Computed values

| crystal | space group | theory | remark | result | lab value |
|---|---|---|---|---|---|
| ZnNb$_2$ | P4/nmm | r²SCAN+SOC | - | electronic DOS in a window of about ±0.2 eV centered on the Fermi energy 0.876 states/eV per atom | - |
| AuRb$_4$O | Cmcm | r²SCAN+rVV10 | - | total DOS at the Fermi energy calculated with SOC 0.21 per eV per atom | - |
| W$_2$AgBaO$_8$ | P-1 | r2SCAN meta-GGA | - | principal EFG component V$_{zz}$ at the Ag site -3.39 ×10²¹ V/m²; EFG asymmetry parameter η at the Ag site 0.53; principal EFG component V$_{zz}$ at the Ba site -13.3 ×10²¹ V/m²; EFG asymmetry parameter η at the Ba site 0.80; magnitude of the Ba quadrupole coupling constant 76.2 MHz; highest NQR transition frequency for Ba 42.0 MHz | - |
| alpha-SnO | P4/nmm | r²SCAN+rVV10 | - | computed E$_g$ 0.0 eV | band gap = 0.7 eV (indirect, optical absorption) |
| MgSe | P3m1 | r2SCAN meta-GGA | without LO-TO splitting | highest phonon wavenumber at q = 0 (without LO–TO splitting) 332 cm-1 | - |
| PdSrAs | P6$_3$/mmc | r2SCAN meta-GGA | - | mean vibrational wavenumber of the Sr sublattice 103 cm-1; mean vibrational wavenumber of the Pd sublattice 111 cm-1; mean vibrational wavenumber of the As sublattice 144 cm-1 | - |
| AlCu$_2$Sr | R3m | r2SCAN meta-GGA | - | lightness (L*) 82; CIELAB a* -5; b* 10; chroma C* 12 | - |
| CoMnTi$_4$ | P4/mmm | r²SCAN + spin-orbit coupling | - | Co orbital magnetic moment (spin quantization axis along c) 0.035 μB | - |
| Au$_{11}$PdCa | C2/m | r2SCAN meta-GGA | - | mean Bader effective charge Q$_B$ of Ca 1.55 e; mean Bader effective charge Q$_B$ of Pd 0.00 e; mean Bader effective charge Q$_B$ of Au -0.14 e | - |
| C$_4$H$_{14}$I$_6$N$_2$Pb | P2$_1$/c | r²SCAN shifted to the HSE06 gap + spin-orbit coupling | - | computed absorption onset relative to the band gap 0.00 eV; E$_{onset}$ (direct absorption, α = 10/μm) 2.76 eV; direct optical absorption coefficient α at λ = 589 nm 1.5 per μm; theoretical maximum power conversion efficiency of a 0.5 μm thick solar cell from direct absorption 20.3 % | - |
| Rb2NaNi2F7 | I4/mmm | HSE06 hybrid DFT | - | maximum absolute local magnetic moment on Ni (atomic-sphere integration) 1.74 μB | - |
| Ga$_3$Pt$_2$Sc$_3$ | P-62m | MACE-MPA-0 (machine-learned potential) | - | C44 59.44 GPa; VRH Poisson's ratio 0.312; v$_L$ (polycrystal) 4.096 km s⁻¹; speed of sound (shear waves, polycrystal) 2.141 km s⁻¹; elastic Debye temperature θ$_D$ 269.2 K | - |
| gadolinium disulfide | P2$_1$/c | r²SCAN+rVV10 | - | net spin moment 0.0 Bohr magnetons per atom | - |
| ThCe$_4$N$_5$H$_4$ | I-4 | HSE06 hybrid DFT | - | maximum absolute local magnetic moment on Ce (atomic-sphere integration) 0.24 μB | - |
| monoclinic wolframite-type CuWO4 | P2/c | PBEsol+U | - | frequency of the highest polar LO mode 924 cm-1 | - |
| Sc2Ti2O7 | C2/m | r2SCAN meta-GGA | - | B$_0$ 147 GPa | - |